Calculated properties

crystal  space group  theory  remark  lowest zone-center optical phonon frequency (negative if imaginary) [1/cm]
Mg₃Se₂Te  Imm2, orthorhombic  AM05  -  58.37
CuRb₂F₅  P4/mmm, tetragonal  r2SCAN  not the ground state  70.88